Calculated properties

TiAs [P63/mmc] (+4.5% uniaxial strain along [11-20], other dimensions held) was studied in PBEsol+DMFT, where its electronic specific heat coefficient equals 2.824 mJ/(mol K²).
CrAl [Imma] was studied in PBEsol+DMFT, where its electronic specific heat coefficient equals 4.776 mJ/(mol K²).
Within PBEsol+DMFT, Mo3VTeSSe6 [Pm] is found to have an electronic specific heat coefficient of 11.06 mJ/(mol K²).
Within PBEsol+DMFT, PtNiAl2 [P4/mmm] is found to have an electronic specific heat coefficient of 3.688 mJ/(mol K²).
Within PBEsol+DMFT, CoPtAl2 [P21] (-1.5% [100] uniaxial strain) is found to have an electronic specific heat coefficient of 12.124 mJ/(mol K²).
Within PBEsol+DMFT, Ti6MgS2 [P-62m] is found to have an electronic specific heat coefficient of 7.974 mJ/(mol K²).
Pb3Ni2S5 [Cmmm] was studied in PBEsol+DMFT, where its electronic specific heat coefficient equals 16.91 mJ/(mol K²).
Ni3Pt2Ag [Cm] was studied in PBEsol+DMFT, where its electronic specific heat coefficient equals 66.78 mJ/(mol K²).
Within PBEsol+DMFT, a (0001) film of CoPd (about 8 Å thick ({111} on the underlying cubic axes), with Pt for the outermost Pd) is found to have an electronic specific heat coefficient of 47.86 mJ/(mol K²).
CuNi3Al4 [Cmmm] was studied in PBEsol+DMFT, where its electronic specific heat coefficient equals 5.712 mJ/(mol K²).
Within PBEsol+DMFT, Ti2Ir [I4/mcm] is found to have an electronic specific heat coefficient of 10.593 mJ/(mol K²).
Within PBEsol+DMFT, V2Fe3Al [P4/mmm] is found to have an electronic specific heat coefficient of 25.944 mJ/(mol K²).
Within PBEsol+DMFT, CaRhCl6 [R-3] is found to have an electronic specific heat coefficient of 29.968 mJ/(mol K²).
Within PBEsol+DMFT, LuScTi4Co6 [I4/mmm] is found to have an electronic specific heat coefficient of 52.94 mJ/(mol K²).
Hf2Ti2BiSb [I4mm] was studied in PBEsol+DMFT, where its electronic specific heat coefficient equals 10.758 mJ/(mol K²).
FeP2 [I4/mcm] was studied in PBEsol+DMFT, where its electronic specific heat coefficient equals 3.936 mJ/(mol K²).
MgWMn2B4 [Pmmm] (using the MgCrMn2B4 cell parameters) was studied in PBEsol+DMFT, where its electronic specific heat coefficient equals 14.072 mJ/(mol K²).
Zr2TiAu [P4/mmm] (biaxial ε_∥ = -0.8%, (100) plane) was studied in PBEsol+DMFT, where its electronic specific heat coefficient equals 10.308 mJ/(mol K²).
W3Mn [Fm-3m] was studied in PBEsol+DMFT, where its electronic specific heat coefficient equals 15.472 mJ/(mol K²).
A (001) slab of CaCo4In6 [I-42m] (4.8-Å-thick slab) was studied in PBEsol+DMFT, where its electronic specific heat coefficient equals 61.70 mJ/(mol K²).
Within PBEsol+DMFT, Ni2AuAg [Fm-3m] is found to have an electronic specific heat coefficient of 38.232 mJ/(mol K²).
infinite-layer LaNiO2 was studied in PBEsol+DMFT (remark: doubtful: the differences between the cells may be largely numerical noise or rounding), where its electronic specific heat coefficient equals 24.120 mJ/(mol K²).
Within PBEsol+DMFT, VPt7 [Fm-3m] is found to have an electronic specific heat coefficient of 48.448 mJ/(mol K²).
Within PBEsol+DMFT, Mo4SiC2P [P-6m2] is found to have an electronic specific heat coefficient of 13.664 mJ/(mol K²).